DFT results

Crystal; Space group; Theory; Unit cell volume (Z = 4) [Å³]; Volume per atom [Å³]
Be2YbN2; I4/mcm, #140; r²SCAN; 207.4; 10.37